Simulation summary

DFT (PBEsol) run on rhombohedral strontium nickel iridium oxide Sr3NiIrO6 (R-3c) finished: magnetic moment = 1.24 μB/formula unit
DFT (r2SCAN) run on trigonal Ni31Ge6Si6 (P3) finished: magnetic moment = 0.00 μB/formula unit